We ran r2SCAN on monoclinic Ba$_2$Ag(PO$_4$)$_2$ (C2/m, no. 12) and found that its largest spin moment within a sphere is 0.44 μB.